* AcI6K3 (R-3): HSE06 hybrid DFT calculated band gap 5.13 eV
* Cs2F4Mg (Pnma): r2SCAN meta-GGA calculated band gap 7.04 eV
* NaSrBi (P63/mmc): HSE06 hybrid DFT calculated band gap 0.00 eV
* beryllium metaphosphate (BeP2O6) (P4_32_12): PBE0 calculated band gap 8.70 eV